DFT results

Q: What does PBEsol give for Si5CGe4 in I-4m2?
A: The density of states within about 0.2 eV of the Fermi energy is 0.087 states/eV per atom, the shear modulus (VRH average) is 57.99 GPa, the VRH Young's modulus is 144.2 GPa, the C11 is 164.0 GPa, the C12 is 54.17 GPa and the C13 is 62.55 GPa.

Task: estimate the r2SCAN+U result for calcium manganese titanium oxide (Ca8Mn5Ti3O23) in Pmm2.
Answer: calcium 3d density of states at the Fermi energy per eV per calcium atom 0.001, manganese 3d density of states at the Fermi energy per eV per manganese atom 0.17, titanium 3d density of states at the Fermi energy per eV per titanium atom 0.006 and oxygen 2p density of states at the Fermi energy per eV per oxygen atom 0.017

Q: What does r2SCAN+rVV10 give for Ni2Si (001)/Ba4Sb2O (001)?
A: The minimum atom–atom distance between film and substrate is 2.57 Å and the interface dipole is 1.51 eV.

Q: What does r2SCAN+rVV10 give for rubidium yttrium copper antimonide (RbYCu2Sb2) in P-3m1?
A: The V_zz(Rb) is -3.97 ×10²¹ V/m², the asymmetry parameter of the electric field gradient at Rb is 0.00, the magnitude of e²qQ/h at the Rb site is 12.8 MHz, the highest pure quadrupole resonance frequency of rubidium is 6.40 MHz, the V_zz(Y) is 0.34 ×10²¹ V/m² and the asymmetry parameter of the electric field gradient at Y is 0.00.